Calculated properties

- silver metaborate (C2/m): r2SCAN average atomic basin volume of silver from Bader analysis 21.0 Å^3, average atomic basin volume of boron from Bader analysis 1.2 Å^3, average atomic basin volume of oxygen from Bader analysis 13.4 Å^3